{"formula": "Ta3Mn7FeAl", "sg": "P3m1", "xc": "PBEsol", "density of states within about 0.4 eV of the Fermi energy [states/eV per atom]": 1.195, "spin polarisation near the Fermi level [%]": -0.02, "maximum spin magnetic moment on a single atom [μ_B]": 0.578}
{"formula": "La₂NiGa₆(111) surface", "sg": "Fm-3m, No. 225", "case": "5.1 Å film", "xc": "BEEF-vdW", "remark": "doubtful: it includes the strain energy of another functional's geometry", "surface energy σ [J m-2]": 1.05}
{"formula": "BaVN₃", "sg": "Cmcm, No. 63", "xc": "N12", "volume per atom [Å³/atom]": 15.3}
{"formula": "ordered BaIn₃.₅Al₀.₅", "sg": "P-4m2, No. 115", "case": "neutral In vacancy (VIn) (site 3 of 5), 30-atom cell, from the pure elements", "xc": "MACE-MPA-0 (machine-learned potential)", "energy of formation [eV]": 0.51}
{"formula": "Ni3ZrO5", "sg": "Pmma", "xc": "r2SCAN+U", "net spin moment [Bohr magnetons per atom]": 0.00}
{"formula": "CdBeZn₂O₄", "sg": "I-42m, No. 121", "xc": "GW (G0W0 from r2SCAN)", "calculated E_gap [eV]": 2.82}
{"formula": "CaSbO₂I", "sg": "P2₁/m, No. 11", "xc": "r2SCAN with spin–orbit coupling", "spin-orbit-induced spin splitting in the valence band [meV]": 0.00, "spin-splitting parameter α of the valence band [eV Å]": 0.00, "spin splitting of the conduction band [meV]": 0.00, "conduction-band spin-splitting coefficient α [eV Å]": 0.00}
{"formula": "InPuSn₂Br₈", "sg": "P-1, No. 2", "case": "119Sn Mössbauer parameters", "xc": "r2SCAN", "Sn isomer shift relative to CaSnO₃ or SnO₂ [mm/s]": 3.99, "electric quadrupole splitting at the tin nucleus [mm/s]": 0.92, "Vzz(Sn) [×10²¹ V/m²]": -11.1, "tin electric field gradient (EFG) asymmetry parameter": 0.19}
{"formula": "Cs₂NbBr₅Cl", "sg": "I4mm, No. 107", "xc": "r2SCAN+rVV10 shifted to the HSE06 gap", "static index of refraction (electronic only)": 1.93, "clamped-ion dielectric permittivity ε(∞)": 3.73, "optical constant n at 589 nm": 2.01, "Δn (long-wavelength limit)": 0.034, "refractive-index anisotropy at 589 nm": 0.043, "direct absorption edge (α = 1 μm⁻¹) [eV]": 1.75}
{"formula": "LiCa2SiN3", "sg": "P21/c", "case": "electrons", "xc": "r2SCAN with spin–orbit coupling", "thermopower S with 1e+18 carriers/cm³ at 300 K [uV/K]": -635, "thermopower S with 1e+19 carriers/cm³ at 300 K [uV/K]": -437, "thermopower S with 1e+20 carriers/cm³ at 300 K [uV/K]": -242, "thermopower S with 1e+21 carriers/cm³ at 300 K [uV/K]": -62}
{"formula": "La₂Pd₄ZnAs₃", "sg": "P-4m2, No. 115", "xc": "r2SCAN", "orbital-resolved DOS at EF for La 5d (eV⁻¹ per La atom)": 0.60, "orbital-resolved DOS at EF for La 4f (eV⁻¹ per La atom)": 0.11, "orbital-resolved DOS at EF for Pd 4d (eV⁻¹ per Pd atom)": 0.27, "orbital-resolved DOS at EF for Zn 3d (eV⁻¹ per Zn atom)": 0.009, "orbital-resolved DOS at EF for As 4s (eV⁻¹ per As atom)": 0.041, "orbital-resolved DOS at EF for As 4p (eV⁻¹ per As atom)": 0.37}
{"formula": "CuMg₁₄ZnO₁₆", "sg": "P4/mmm, No. 123", "xc": "r2SCAN", "band gap pressure coefficient [meV/GPa]": -7.7, "calculated change in band gap per unit volumetric strain [eV]": 1.30, "modulus of hydrostatic compression [GPa]": 168}